Within r²SCAN+rVV10, Ba2PdAuSb2 (P-6m2) is found to have a real part of the dielectric constant at a wavelength of 633 nm of 3.2 and an absorptive part ε2 of the complex permittivity for 633 nm light of 13.

Within DFT-r2SCAN, AuRbH4 (C2/c, #15) (remark: without LO-TO splitting) is found to have an ω_max(Γ) of 2149 cm⁻¹.

Sr2CaMoO6 (P21/c) was studied in DFT-r2SCAN, where its elastic shear modulus equals 63 GPa and its Young's modulus E equals 162 GPa.

RuNiLaBaO6 (I-4, #82) was studied in r²SCAN+U, where its hull distance equals 27 meV atom⁻¹ and its calculated density equals 7.02 g/cm^3.

Nb3GaO9 (Pmc21, #26) was studied in r²SCAN shifted to the HSE06 gap, where its n(0) equals 2.21, its ion-clamped dielectric constant equals 4.90, its index of refraction at 589 nm equals 2.28, its zero-frequency electronic birefringence Δn(0) equals 0.100, its birefringence at 589 nm equals 0.117 and its Abbe number equals 23.

A (110) slab of Na3SbO3 (I-43m, #217) (Na-terminated, with O and Sb beneath, from the bulk band edges) was studied in DFT-HSE06, where its surface ionization energy equals 4.85 eV.

Ta2Ti2Cu3O12 (C2/m, #12) was studied in r²SCAN+U, where its theoretical band-gap energy equals 1.88 eV.

Within DFT-r2SCAN, AlAgMg2 (Cmcm, #63) is found to have a C_abs/V of a small sphere in water (400–700 nm) of 8.4 μm²/μm³ and a C_abs/V of a small sphere in water (700–1350 nm) of 2.6 μm²/μm³.

Ni4LaBaSi2 (P-6m2, #187) was studied in DFT-r2SCAN, where its real part of the dielectric constant at a wavelength of 633 nm equals -2.7 and its absorptive part ε2 of the complex permittivity for 633 nm light equals 14.

Within r²SCAN with HSE06 band edges, substitutional sulfur on the phosphorus site (S_P) in Ba3Si4P6 (P21/m, #11) (site 4f at 0.29 0.0 0.18, in the growth that favours it most) is found to have a defect formation energy of the +1 charge state for EF at the valence band edge of 0.15 eV and a defect formation energy of the 0 charge state for EF at the valence band edge of 1.22 eV.

As measured, HfO2 (monoclinic, P21/c) has a formation enthalpy of -1144.7 kJ/mol, or -3.9547 eV/atom (298 K). Within DFT-r2SCAN, HfO2 (P21212) is found to have a formation energy of -3.72 eV atom⁻¹.

Within LAK, ZnMgSe2 (P3m1, #156) is found to have a formation energy of -1.15 eV atom⁻¹.

Within r²SCAN+rVV10, BiZrY (P4/nmm, #129) is found to have a mean Bader basin volume V_Bader of Y of 18.7 Å3, a mean Bader basin volume V_Bader of Zr of 21.3 Å3 and a mean Bader basin volume V_Bader of Bi of 39.1 Å3.

Within r²SCAN+U shifted to the HSE06 gap, Mn2Fe3TiP6O24 (P1, #1) is found to have a theoretical energy difference ΔE (absorption onset minus band gap) of 0.07 eV, a direct absorption edge (α = 10 μm⁻¹) of 2.09 eV, a coefficient of direct absorption for 589 nm light of 11 per μm and a maximum theoretical PV efficiency for a 0.5-micrometer-thick absorber (direct absorption only) of 29.0 %.

Within r²SCAN with HSE06 band edges, hydrogen at an interstitial site (H_i) in barium tetratitanate (Pmmn, #59) (in the growth that favours it most) is found to have an energy of defect formation with the Fermi level at the gap centre of -0.08 eV.

Within DFT-r2SCAN, SbB7P6As2 (P3m1, #156) is found to have a volume per atom of 13.7 Å³/atom.